Q: What does r²SCAN give for In2MgO4Si (Cm)?
A: The total spin moment is 0.00 μB/formula unit.

Task: estimate the vdW-DF2 result for Co4Fe3Pt3 (P3m1) (remark: another spin order may be lower).
Answer: total spin moment 16.03 μB/formula unit

Q: What does r²SCAN give for PSnSr (P4/nmm)?
A: The total spin moment is 0.00 μB/formula unit.

Q: What does r²SCAN give for Ag2ZnTiTe4 (I-42m)?
A: The total spin moment is 0.00 μB/formula unit.

Q: What does PBEsol give for C9MgSi9 (P3m1)?
A: The total spin moment is 0.00 μB/formula unit.

Task: estimate the r²SCAN result for BaIn2 (Imma).
Answer: total spin moment 0.00 μB/formula unit

Q: What does r²SCAN give for KLiSi2 (I41/acd)?
A: The total spin moment is 0.00 μB/formula unit.

Q: What does LAK give for Ta2Cr3Fe (R-3m)?
A: The total spin moment is 3.66 μB/formula unit.

Q: What does r²SCAN+rVV10 give for AlNaTe2 (I-42d)?
A: The total spin moment is 0.00 μB/formula unit.

Q: What does r²SCAN give for AlCOSc (P63mc)?
A: The total spin moment is 0.00 μB/formula unit.

Task: estimate the PBE result for LiNbO6W (P-421m).
Answer: total spin moment 0.00 μB/formula unit

Task: estimate the vdW-DF3-opt2 result for C3Cl2Nb4 (P-3m1).
Answer: total spin moment 0.00 μB/formula unit

Q: What does r²SCAN give for Au2PdPt (R-3m)?
A: The total spin moment is 0.00 μB/formula unit.

Task: estimate the r²SCAN result for Ni3ScTi2 (P4/mmm).
Answer: total spin moment 0.00 μB/formula unit

Q: What does r²SCAN give for τ1-Al3Fe3Si2?
A: The total spin moment is 0.00 μB/formula unit.

Q: What does PBE give for thallium hexafluoroaluminate (R-3m)?
A: The total spin moment is 0.00 μB/formula unit.